PET-OMat-S (machine-learned potential) gives W5Ag3 (space group Cmm2) a conventional cell volume of 266.6 Å³ and a number of atoms in the cell of 16.
DFT (PBEsol) gives ordered AuSn0.25Ge0.75As (space group P1) a conventional cell volume (12 atoms) of 263.7 Å³ and a volume per atom of 21.98 Å³.
DFT (PBEsol) gives Hg3SeTe2 (space group I-4m2) a conventional cell volume of 392.3 Å³, a number of atoms in the cell of 12 and a volume per atom of 32.69 Å³.
r2SCAN+U+rVV10 gives LiTl2CrBr6 (space group P21/c) a conventional cell volume of 546.6 Å³ and a number of atoms in the cell of 20.
r2SCAN+U gives Zn2CoSbO6 (space group R3) a conventional cell volume (hexagonal axes) of 308.1 Å³ and a number of formula units Z of 3.
DFT (PBE) gives In2MnFeO6 (space group R3) (remark: not the ground state) a conventional cell volume (hexagonal axes) of 341.7 Å³, a number of formula units Z of 3 and a volume per atom of 11.39 Å³.
r2SCAN meta-GGA gives Pd a conventional cell volume (4 atoms) of 59.80 Å³.
DFT (PBE) gives Ba2BiTaO6 (space group P4/mmm) a conventional cell volume of 163.6 Å³ and a number of formula units Z of 1.
r2SCAN meta-GGA predicts that ZrF4 (space group P21/c) has a conventional cell volume (Z = 4) of 240.2 Å³.
r2SCAN meta-GGA gives Cu2Ag5 (space group C2/m) a conventional cell volume (14 atoms) of 219.0 Å³.
vdW-DF-cx gives CsBa2SnS4Cl (space group P21/c) a conventional cell volume of 1088 Å³ and a number of formula units Z of 4.
r2SCAN+U gives Mg2GeO4 (space group P4122) a conventional cell volume (28 atoms) of 288.4 Å³.
r2SCANh gives Ba5Ta4O15 (space group P-3m1) a conventional cell volume of 343.2 Å³, a number of formula units Z of 1 and a volume per atom of 14.30 Å³.
DFT (PBEsol) predicts that Cs2AgI (space group P4/mmm) has a conventional cell volume of 175.2 Å³, a number of atoms in the cell of 4 and a volume per atom of 43.79 Å³.
DFT (PBEsol) predicts that In3GaO6 (space group R3) has a conventional cell volume (hexagonal axes) of 357.9 Å³, a number of formula units Z of 3 and a volume per atom of 11.93 Å³.
r2SCAN meta-GGA predicts that Ca3Ti2O7 (space group Pnma) has a conventional cell volume of 571.2 Å³ and a number of formula units Z of 4.
r2SCAN meta-GGA predicts that Co4PdS5 (space group P42/mmc) has a conventional cell volume (Z = 2) of 359.2 Å³.
r2SCAN+rVV10 gives PdS6I2 (space group P-1) a conventional cell volume (9 atoms) of 232.1 Å³.
r2SCAN meta-GGA predicts that ReCo2Ge (space group Fm-3m) has a conventional cell volume (Z = 4) of 202.7 Å³ and a volume per atom of 12.67 Å³.
r2SCAN meta-GGA predicts that PtBeSi (space group Pnma) has a conventional cell volume (Z = 4) of 151.1 Å³.
HSE06 hybrid DFT gives TaNbCu3In3 (space group P4mm) a conventional cell volume (8 atoms) of 137.6 Å³.
optB88-vdW gives B2 RuAl (space group Pm-3m) a conventional cell volume of 27.29 Å³ and a number of formula units Z of 1.
SG4 gives SrSn (space group Cmcm) a conventional cell volume (8 atoms) of 270.5 Å³.
r2SCAN meta-GGA gives Sc2MnCo (space group Fm-3m) a conventional cell volume (Z = 4) of 279.7 Å³.